{"compound": "CaGa2GeN4", "space_group": "I-42m", "method": "r2SCAN", "net magnetization [μB per atom]": 0.00}